r²SCAN+rVV10, for the best-conducting or the mean polarisation run on tetragonal BiInK in P4/nmm, tetragonal (remark: above a zero of ε1 at 1.11 eV that is too damped to count) finished: lowest plasmon energy ħω_p (highest-conductivity or averaged polarization) = 10.05 eV
r²SCAN+rVV10, for the best-conducting or the mean polarisation run on LuCu in Cmcm (remark: above a zero of ε1 at 3.94 eV that is too damped to count) finished: lowest plasmon energy ħω_p (highest-conductivity or averaged polarization) = 13.76 eV
r²SCAN, for the best-conducting or the mean polarisation run on 3R-niobium disulfide in R3m, rhombohedral, wavelength: 633, thickness: 10 finished: lowest plasmon energy ħω_p (highest-conductivity or averaged polarization) = 1.04 eV, ħω at interband Im ε = 1 (best-conducting or mean polarization) = 0.74 eV
PBEsol, for the best-conducting or the mean polarisation run on orthorhombic SnTi₃ in Cmcm, orthorhombic, wavelength: 633, thickness: 10 (remark: above a zero of ε1 at 1.60 eV that is too damped to count) finished: lowest plasmon energy ħω_p (highest-conductivity or averaged polarization) = 17.09 eV
r²SCAN, for the best-conducting or the mean polarisation run on tetragonal Bi₈Cu₃La₄ in P-42m, tetragonal (remark: above a zero of ε1 at 1.74 eV that is too damped to count) finished: lowest plasmon energy ħω_p (highest-conductivity or averaged polarization) = 12.67 eV
r²SCAN, for the best-conducting or the mean polarisation run on CrB-type scandium monosilicide, wavelength: 190, thickness: 10 (remark: above a zero of ε1 at 1.55 eV that is too damped to count) finished: lowest plasmon energy ħω_p (highest-conductivity or averaged polarization) = 16.32 eV